First-principles data

With optB86b-vdW, we obtain for V2NbCN2 in Amm2, No. 38 a density of states within about 0.2 eV of the Fermi level of 0.597 states/eV per atom.

Calculations on Fe5Al2C3 in R-3m with r²SCAN yield a density of states within about 0.2 eV of the Fermi level of 0.388 states/eV per atom, a spin polarisation near the Fermi level of -40.79 % and a largest spin moment on one atom of 2.090 μB.

With HSE06, we obtain for Ti5InAl4 in P4/mmm a density of states within about 0.2 eV of the Fermi level of 0.553 states/eV per atom.

With r²SCAN, we obtain for rutile-type chromium dioxide a density of states within about 0.2 eV of the Fermi level of 0.169 states/eV per atom, a spin polarisation near the Fermi level of 100 % and a largest spin moment on one atom of 2.266 μB.

With r²SCAN, we obtain for AlRuMo2 in P4mm, No. 99 (on the lattice of Mo2RuCu) a density of states within about 0.2 eV of the Fermi level of 0.712 states/eV per atom, a mean Fermi velocity of 3.479 10⁵ m/s, a Drude plasma energy (mean over directions) of 4.567 eV, a Drude plasma energy (in the basal plane) of 4.583 eV, a Drude plasma energy (along c) of 4.534 eV and a resistivity times mean free path, ρλ (mean over directions) of 10.62 10⁻¹⁶ Ω m².

Calculations on AlGaNAs in P-4m2, No. 115 with vdW-DF3-opt1 yield a density of states within about 0.2 eV of the Fermi level of 0.138 states/eV per atom.

Calculations on In4NSb3 in P3m1, No. 156 with AM05 yield a density of states within about 0.2 eV of the Fermi level of 0.206 states/eV per atom.

Calculations on CuIrRuNb in Pmmm, No. 47 (+2.4% biaxial strain in the (001) plane, other dimensions held) with optB88-vdW yield a density of states within about 0.2 eV of the Fermi level of 0.997 states/eV per atom, a mean Fermi velocity of 2.759 10⁵ m/s, an energy relative to the unstrained cell of 25.96 meV/atom and a mean in-plane stress, positive in tension of 11.38 GPa.

With rSCAN, we obtain for TaNb2TiC4 in P2/m, No. 10 a density of states within about 0.2 eV of the Fermi level of 0.325 states/eV per atom.

With LDA (VWN), we obtain for Zn4LaSi3 in P4/mmm, No. 123 a density of states within about 0.2 eV of the Fermi level of 0.240 states/eV per atom.

With WC, we obtain for Ga2Ag2Pr in I4/mmm, No. 139 a density of states within about 0.2 eV of the Fermi level of 3.291 states/eV per atom, a spin polarisation near the Fermi level of 80.12 % and a largest spin moment on one atom of 2.104 μB.

Calculations on RuCrNb2 in Fm-3m, No. 225 with r2SCAN-L yield a density of states within about 0.2 eV of the Fermi level of 0.459 states/eV per atom.

With r²SCAN, we obtain for Rh3YB2 in P6/mmm, No. 191 a density of states within about 0.2 eV of the Fermi level of 0.386 states/eV per atom, a shear modulus (Hill average) of 115.9 GPa, a Young's modulus (Hill average) of 296.5 GPa, an elastic constant C11 of 404.2 GPa, an elastic constant C12 of 116.8 GPa and an elastic constant C13 of 163.4 GPa.

Calculations on In2HgSrGe in I4mm, No. 107 (-0.8% biaxial strain in the (110) plane) with LDA (remark: doubtful) yield a density of states within about 0.2 eV of the Fermi level of 0.307 states/eV per atom.

Calculations on Al2Mn in P4/mmm, No. 123 with WC yield a density of states within about 0.2 eV of the Fermi level of 0.541 states/eV per atom, a mean Fermi velocity of 3.902 10⁵ m/s, a spin polarisation near the Fermi level of -7.71 % and a largest spin moment on one atom of 1.450 μB.

Calculations on Ga3Sc2La in P4/mmm, No. 123 (-1.6% biaxial strain in the (001) plane) with WC yield a density of states within about 0.2 eV of the Fermi level of 0.519 states/eV per atom.

Calculations on AgIn2 in P63/mmc with PBEsol+D3(BJ) yield a density of states within about 0.2 eV of the Fermi level of 0.329 states/eV per atom.

With rev-vdW-DF2, we obtain for HfTi2Te6 in P-31m (-1.2% biaxial strain in the (0001) plane) (remark: doubtful: the average over energy may be far from the value at the Fermi level itself, and can even change the other way) a density of states within about 0.2 eV of the Fermi level of 0.489 states/eV per atom.

With HSE06, we obtain for BiPbPtO6 in P312, No. 149 (+2.4% biaxial strain in the (0001) plane, other dimensions held) a density of states within about 0.2 eV of the Fermi level of 0.296 states/eV per atom, an energy relative to the unstrained cell of 16.58 meV/atom and a mean in-plane stress, positive in tension of 7.657 GPa.

Calculations on FeScC2 in Amm2, No. 38 with HISS yield a density of states within about 0.2 eV of the Fermi level of 0.237 states/eV per atom, a spin polarisation near the Fermi level of -43.39 % and a largest spin moment on one atom of 2.022 μB.

Calculations on TiZrSi2 in Pmn21, No. 31 with r²SCAN yield a density of states within about 0.2 eV of the Fermi level of 0.271 states/eV per atom.

With r²SCAN, we obtain for NiPt2Fe3Mn2 in Pmm2, No. 25 (at 9 GPa) (remark: not the ground state) a density of states within about 0.2 eV of the Fermi level of 0.611 states/eV per atom, a spin polarisation near the Fermi level of -50.41 % and a largest spin moment on one atom of 3.785 μB.

With HSE06, we obtain for Ru2LaSiAs in I4mm, No. 107 a density of states within about 0.2 eV of the Fermi level of 0.339 states/eV per atom.

Calculations on Pt4RhFe in Amm2, No. 38 (on the lattice of FeRhNi4) with r²SCAN yield a density of states within about 0.2 eV of the Fermi level of 0.887 states/eV per atom, a spin polarisation near the Fermi level of 21.18 % and a largest spin moment on one atom of 3.061 μB.

Calculations on BiZr(001) in P4/nmm, No. 129 (18.8 Å film) with SG4 yield a density of states within about 0.2 eV of the Fermi level of 0.603 states/eV per atom.

Calculations on LaCu2Al3 in P6/mmm with HISS yield a density of states within about 0.2 eV of the Fermi level of 0.242 states/eV per atom.

With TASK, we obtain for Pb3SeTe2 in Cmmm, No. 65 (at 6 GPa) a density of states within about 0.2 eV of the Fermi level of 0.369 states/eV per atom.

Calculations on the (010) surface of V3W2Mo3 in Immm (6.5 Å film) with r²SCAN yield a density of states within about 0.2 eV of the Fermi level of 1.066 states/eV per atom.

Calculations on Ru4W3Ta2 in P-3m1, No. 164 (on the lattice of Ta2W3Mo4) with HISS (remark: doubtful) yield a density of states within about 0.2 eV of the Fermi level of 0.582 states/eV per atom.

Calculations on Ti2TaHfN4 in Pmmm, No. 47 with MS1 yield a density of states within about 0.2 eV of the Fermi level of 0.388 states/eV per atom.

Calculations on Al3RhRu2(10-10) in P-3m1, No. 164 (18.2 Å film) with r²SCAN yield a density of states within about 0.2 eV of the Fermi level of 0.516 states/eV per atom.

With PBEsol, we obtain for Sc4BSb2 in I4/mmm, No. 139 (-3% biaxial strain in the (100) plane, other dimensions held) a density of states within about 0.2 eV of the Fermi level of 0.640 states/eV per atom, an energy relative to the unstrained cell of 28.14 meV/atom and a mean in-plane stress, positive in tension of -7.567 GPa.